Simulation summary

Calculations on SrLaAgTe3 in Pnma with r²SCAN yield a total magnetic moment per atom of 0.00 μB/atom.

Calculations on Gd2Cu2As3O in P21/m with r²SCAN (remark: the magnetic order is undecided) yield a total magnetic moment per atom of 0.00 μB/atom.

With r²SCAN, we obtain for AmPt6B2 in P6/mmm a total magnetic moment per atom of 0.00 μB/atom.

With r²SCAN, we obtain for GdV2O4 in I41/amd (remark: the magnetic order is undecided) a total magnetic moment per atom of 0.00 μB/atom.

With r2SCAN+rVV10, we obtain for C10H17Cl4N3V in P-1 a total magnetic moment per atom of 0.00 μB/atom.

Calculations on Gd3CuO6 in P-1 with HSE yield a total magnetic moment per atom of 0.00 μB/atom.

Calculations on Mn4P3 in C2/m with r²SCAN yield a total magnetic moment per atom of 0.00 μB/atom.

With revTPSS, we obtain for D023 HfAl3 in I4/mmm a total magnetic moment per atom of 0.00 μB/atom.

With r²SCAN, we obtain for Sr6N3HBr2 in P-3m1 a total magnetic moment per atom of 0.00 μB/atom.

Calculations on a Fe4Co5(100) slab in I4/mmm (thickness t = 8.4 Å) with LDA yield a total magnetic moment per atom of 2.21 μB/atom.

With r²SCAN, we obtain for Ti3Co2Ag in P4/mmm a total magnetic moment per atom of 0.48 μB/atom.

Calculations on Ba4AgAl in P4/mmm with r2SCAN+rVV10 yield a total magnetic moment per atom of 0.00 μB/atom.

With GGA-PBEsol, we obtain for CaTiCu2 in P4/mmm a total magnetic moment per atom of 0.09 μB/atom.

Calculations on CuCrGeS4 in Imma with r²SCAN yield a total magnetic moment per atom of 0.00 μB/atom.

Calculations on SrCaP2 in P-62m with r²SCAN yield a total magnetic moment per atom of 0.00 μB/atom.

With r²SCAN, we obtain for CaEu2Cu2O6 in C2/c a total magnetic moment per atom of 1.27 μB/atom.

With r²SCAN, we obtain for MnPd5Au6 in Immm a total magnetic moment per atom of 0.00 μB/atom.

Calculations on LiMgTi2TaC2O3 in R3m with r²SCAN yield a total magnetic moment per atom of 0.00 μB/atom.

With optB88-vdW, we obtain for MoCuAl2 in P4/mmm a total magnetic moment per atom of 0.08 μB/atom.

With r²SCAN, we obtain for Mn3AlAs3 in Cm (remark: the magnetic order is undecided) a total magnetic moment per atom of 0.71 μB/atom.

With GGA-PBEsol, we obtain for ZrVMoN3 in I4mm (cell parameters taken from ZrTiMoN3) a total magnetic moment per atom of 0.04 μB/atom.

With r²SCAN, we obtain for Ti2Ni in I4/mcm a total magnetic moment per atom of 0.00 μB/atom.

With r²SCAN, we obtain for V7Ga in Im-3m a total magnetic moment per atom of 0.00 μB/atom.

With r²SCAN, we obtain for Hf5MnSb2 in I4/mcm a total magnetic moment per atom of 0.23 μB/atom.